At the r²SCAN level, Sc2Rh5ZnB2 [P4/mmm, #123] shows a unit-cell volume (Z = 1) of 137.8 Å³.

According to SevenNet-l3i5 (machine-learned potential), WMo2CrC4 [Cm, #8] has a unit-cell volume of 321.8 Å³, a number of atoms in the cell of 32 and a volume per atom of 10.06 Å³.

At the EAM (force field) level, Ta3Ti2W3 [Immm, #71] shows a unit-cell volume of 272.8 Å³ and a number of formula units Z of 2.

According to r²SCAN, ScMo2Al3In [Fmm2, #42] has a unit-cell volume (Z = 4) of 485.4 Å³.